Calculated properties

rhombohedral NaLiMgSn2Se4 (R3m) | r2SCAN+rVV10 | unit cell volume (hexagonal axes): 666.6 Å³ | number of atoms in the cell: 27